Q: What does DFT-HSE06 give for KLiCrO4 (space group I-4)?
A: The conventional cell volume (Z = 2) is 247.5 Å³.

Q: What does DFT-r2SCAN give for monoclinic GaSc (space group P2<sub>1</sub>/m)?
A: The unit cell volume (Z = 2) is 79.64 Å³.

Q: What does DFT-PBEsol give for orthorhombic Cr<sub>4</sub>Nb<sub>4</sub>Sn (space group Imm2)?
A: The volume of the conventional unit cell is 271.4 Å³ and the number of formula units Z is 2.

Q: What does r2SCAN+rVV10 give for orthorhombic AlInS<sub>2</sub>Se (space group Cmc2<sub>1</sub>)?
A: The cell volume V is 466.8 Å³ and the number of formula units Z is 4.